Calculated properties

Formula  Symmetry  Functional  Remark  Electron effective mass [m_e]
MnPdPtO6  P-31c  DFT (r2SCAN)  -  1.00
cubic Cs2TlRuCl6  Fm-3m, No. 225  r²SCAN+rVV10  -  9.30
Mg7S5Se2  R-3m  DFT (PBEsol)  -  0.32
monoclinic protactinium pentoxide  C2/c, No. 15  DFT (r2SCAN)  -  3.00
hexagonal (NH4)2MnF6  P63mc, No. 186  r²SCAN+U+rVV10  -  9.90
stannite Ag2ZnGeS4  -  DFT (PBEsol)  -  0.11
Sr3Co2RhO9  C2  r²SCAN+U  -  1.40
monoclinic RbLaSnS4  P21/m, No. 11  r²SCAN+rVV10  -  0.90
rhombohedral Na3Cr3TiO8  R-3m, No. 166  r²SCAN+U  -  5.30
triclinic zirconium tetrafluoride  P-1, No. 2  DFT (r2SCAN)  -  2.00
BaCu2GeSe4  I222  r²SCAN+rVV10  -  0.38
monoclinic KRbCd2Sb2Cl12  C2, No. 5  DFT (r2SCAN)  doubtful  1.21